amorphous Hf51Al29Ta20 oxide | r2SCAN+rVV10 (remark: a learned potential made the glass; this method failed its lab check; its conductivities tend to be low) | kAF (T = 100 K) 0.365 W/(m·K) | kAF (T = 150 K) 0.508 W/(m·K) | kAF (T = 200 K) 0.620 W/(m·K) | kAF (T = 250 K) 0.705 W/(m·K) | kAF (T = 400 K) 0.851 W/(m·K) | kAF (T = 500 K) 0.900 W/(m·K)
amorphous C:H (85 at.% C and 15 at.% H, mass density 2.180 g cm⁻³) | r2SCAN+rVV10 (remark: a learned potential made the glass; this method failed its lab check; its conductivities tend to be low) | kAF (T = 600 K) 2.32 W/(m·K)